CrB4 in Pnnm; PBEsol, quasi-harmonic to first order, at constant pressure; heat capacity at constant pressure at 300 K by PBEsol: 70.5 J/(mol K)
rhombohedral ThPaC2 in R-3m; PBEsol, quasi-harmonic to first order, at constant pressure, with the electrons' part, if any; heat capacity at constant pressure at 300 K by PBEsol: 92.0 J/(mol K)
C14 ZrAl2; PBEsol, quasi-harmonic to first order, at constant pressure, with the electrons' part, if any; heat capacity at constant pressure at 300 K by PBEsol: 68.4 J/(mol K)
tetragonal Mg2Rh5GeB2 in P4/mbm; PBEsol, quasi-harmonic to first order, at constant pressure, with the electrons' part, if any; heat capacity at constant pressure at 300 K by PBEsol: 222 J/(mol K)